Calculated properties

[r2SCAN meta-GGA] Cu₂SeTe (P4mm, tetragonal): total spin moment = 0.00 μB per formula unit
[r2SCAN meta-GGA] Y3MgFe (C2/m): total magnetic moment per formula unit = 0.00 μB
[r2SCAN+U] BMnNiO₄ (Pc, monoclinic): magnetic moment = 0.00 μB/formula unit
[SCAN] OsCo (Pm-3m) (remark: another spin order may be lower): net moment = 1.99 μB/formula unit
[r2SCAN+rVV10] Ta₂Te₆V (C2/m, monoclinic): total spin moment = 0.00 μB per formula unit
[r2SCAN meta-GGA] Ir₆MnV (P6̄m2, hexagonal): net magnetic moment = 0.00 μB/formula unit
[r2SCAN+rVV10] Cl₆GeH₂Si (Pmc2₁, orthorhombic): magnetic moment per formula unit = 0.00 μB
[r2SCAN meta-GGA] Pd₃V (Pm3̄m, cubic) (remark: other calculations of this phase find no net moment): magnetic moment = 1.41 μB per formula unit